{"compound": "MgCu2/AlGaN2 (10-10) metal-semiconductor junction", "method": "DFT (r2SCAN)", "interface energy E_int [J/m2]": 1.22}
{"compound": "Pt2Ge/BAs (001) metal-semiconductor junction", "method": "DFT (r2SCAN)", "interface energy E_int [J/m2]": 0.394}